Compound & Symmetry & Theory & Lattice vibrational entropy at 50 K [J/(mol K)] & Lattice vibrational entropy at 100 K [J/(mol K)] & Lattice vibrational entropy at 200 K [J/(mol K)] & Lattice vibrational entropy at 298 K [J/(mol K)] & Lattice vibrational entropy at 600 K [J/(mol K)] & Lattice vibrational entropy at 1000 K [J/(mol K)] \\
\hline
CuGeS$_{3}$ & P2$_{1}$/m, monoclinic & r2SCAN+rVV10 & 17.5 & 50.5 & 107.5 & 149.5 & 231.5 & 294.0 \\
RuSeS & P2$_{1}$3, cubic & r2SCAN & 2.4 & 14.4 & 45.0 & 69.6 & 118.2 & 155.7 \\
BaV6O11 & Cmcm & r2SCAN+U & 14 & 63 & 193 & 315 & 585 & 805 \\
CsSmMnSe$_{3}$ & Cmcm, orthorhombic & r2SCAN+rVV10 & 45.0 & 108.6 & 198.0 & 254.4 & 357.0 & 433.2 \\